DFT-r2SCAN predicts that La$_2$ZrIr$_4$Ge$_3$ [P$\bar{4}$m2] has a mean interband ε2 from 800 to 2500 nm of 25.

AMSET without the carriers' screening of phonons (r2SCAN's bands fitted to HSE06's, with spin-orbit coupling) gives MgIn$_2$O$_4$ (magnesium indium oxide) [Imma] a mobility of electrons at 900 K by AMSET of 21 cm²/(V s), a peak power factor with electrons at 900 K by AMSET of 2.8 μW/(cm K²), a Seebeck coefficient with 10¹⁹ electrons per cm³ at 900 K by AMSET of -254 μV/K, a peak figure of merit with electrons at 900 K for an assumed lattice of 0.20, a mobility of electrons at 900 K by AMSET along the second-best axis of 21 cm²/(V s) and a rate at which polar phonons scatter electrons in the pure crystal at 900 K of 289.8 per ps.

DFT-r2SCAN predicts that Rb$_2$Ca(SeO$_3$)$_2$ [R$\bar{3}$m] has an energy above hull of 0.0 meV/atom, a cohesive energy of 4.15 eV/atom and a density of 3.98 g/cm³.

DFT-HSE06 predicts that O-site S (SO) in a-Al$_2$O$_3$ (remark: this method failed its lab check; a learned potential made the glass; the carrier often lies away from the defect; often metastable) has a standard deviation over sites of the transition level above valence band (0/-1) of 0.40 eV.

HSE06+D3 predicts that C$_{13}$H$_{12}$Cl$_2$N$_2$OZn [P$\bar{1}$] (at a pressure of 2 GPa) has an electron effective mass of 4.59 m_e.

r2SCAN+rVV10 with HSE06 band edges predicts that W-site Nb (NbW) in W$_2$MoSe$_2$S$_4$ [P$\bar{6}$m2] (growth conditions most conducive to defect formation) has a formation energy with Fermi level in mid gap of -0.39 eV.

DFT-HSE06 gives Zn4LaCd [P4/mmm] a calculated band gap of 0.0 eV.

DFT-r2SCAN gives KH$_4$F$_5$ [I4$_1$/a] (remark: without LO-TO splitting) a highest zone-center phonon of 3403 cm-1.

r2SCAN+rVV10 with HSE06 band edges predicts that Pm$\bar{3}$m Sr$_3$SnO (110) on top of I$\bar{4}$2d CaGeN$_2$ (110) (remark: this method failed a lab check: a barrier's change between two metals on one substrate) has an electron barrier of 2.03 eV and a hole barrier of 1.98 eV.

r2SCAN+rVV10 gives Ba$_2$Ag$_4$SnBi$_3$ [P$\bar{4}$m2] a plasma frequency of 2.92 eV, a rms Fermi velocity of 4.96 ×10⁵ m/s, a resistivity times mean free path of 31.1 ×10⁻¹⁶ Ω m², a lowest plasma frequency of 1.91 eV, a highest plasma frequency of 3.31 eV and a resistivity times mean free path along best axis of 25.0 ×10⁻¹⁶ Ω m².

r2SCAN with HSE06 band edges gives Si on the Cu site (SiCu) in Cu$_2$CdSiS$_4$ [Pmn2$_1$] a zero phonon line (hole capture at charge -1) of 1.30 eV, a relaxation energy (hole capture at charge -1) of 0.44 eV, an emission peak if radiative (hole capture at charge -1) of 0.86 eV and an emission width at 300 K (hole capture at charge -1) of 0.36 eV.

DFT-r2SCAN gives GdCdSn2 [P4/mmm] a states at Fermi level with spin-orbit coupling of 0.37 per eV per atom.

r2SCAN+rVV10 with HSE06 band edges predicts that a Pm$\bar{3}$m BaSnO$_3$ (100)/Pm$\bar{3}$m CsAu (100) junction, coincidence cell 2 has a valence offset (film less substrate) of -1.47 eV and a conduction offset (film less substrate) of 0.0429 eV.

DFT-r2SCAN gives CaZn$_4$Al$_2$ [I4/mmm] a states at the Fermi level per eV per atom of its element (Ca 3d) of 0.40, a states at the Fermi level per eV per atom of its element (Zn 3d) of 0.013 and a states at the Fermi level per eV per atom of its element (Al 3p) of 0.26.

r2SCAN+rVV10 gives Cd$_3$ZnTe$_4$ [I$\bar{4}$2m] a bulk over shear modulus of 2.84, a longitudinal sound speed of 3.38 km/s, a transverse sound speed of 1.65 km/s, a mean sound speed of 1.86 km/s, a Debye temperature of 173 K and a minimum lattice thermal conductivity of 0.36 W/(m K).

r2SCAN+U predicts that Sr$_2$VF$_6$ [P2$_1$/c] has an elastic constant (C46) of 2.1 GPa.

DFT-PBEsol gives NbVRh$_2$Pt$_2$Zn$_2$ [C222] a lowest optical phonon at the zone centre (negative if imaginary) of 92.31 cm⁻¹.

r2SCAN+SOC predicts that Cu$_2$ZnGeTe$_2$S$_2$ [C2] (remark: The undoped crystal's own electrons and holes change the coefficient by 10 μV/K or more up to 10¹⁹ per cm³ at 600 K and up to 10²⁰ at 900 K, and the second set's often at heavier doping and lower temperature too. Those values, of which some even have their sign reversed, hang on the gap, and on giving electrons and holes the same relaxation time. r2SCAN usually makes a gap too narrow. HSE06 gives these bands a gap of 0.93 eV) has a undoped conductivity over relaxation time (third, 300 K) of 0.0020 ×10¹⁸ per Ω m s, a undoped conductivity over relaxation time (third, 600 K) of 0.17 ×10¹⁸ per Ω m s and a undoped conductivity over relaxation time (third, 900 K) of 0.96 ×10¹⁸ per Ω m s.

r2SCAN with HSE06 band edges gives a S vacancy defect (VS) in YCuTeS [P2$_1$/c] (remark: further charges may be stable) a transition level above valence band (+2/0) of 0.55 eV and a transition level below conduction band (+2/0) of 0.59 eV.

DFT-r2SCAN gives KGdCu2F8 [I422] an energy above hull of 20 meV/atom, a cohesive energy of 4.55 eV/atom and a density of 4.74 g/cm³.

DFT-PBEsol gives SrAuO$_2$ [C2/m] (-0.5% [010] uniaxial strain) (remark: doubtful) a hole mass (harmonic mean over directions) of 1.359 m_e.

DFT-r2SCAN gives BiInNbO$_6$ [P4$_2$nm] a resistivity times mean free path along worst axis of 233 ×10⁻¹⁶ Ω m².

r2SCAN+SOC gives TlY(SO$_4$)$_2$ [P$\bar{3}$m1] a valence spin splitting of 0.00 meV, a valence spin splitting coefficient α of 0.00 eV Å, a conduction spin splitting of 0.00 meV and a conduction spin splitting coefficient α of 0.00 eV Å.

r2SCAN+rVV10 predicts that BiSn$_5$Se$_6$ [C2/m] has a mean Bader basin volume (Bi) of 25.7 Å³, a mean Bader basin volume (Sn) of 24.0 Å³ and a mean Bader basin volume (Se) of 29.7 Å³.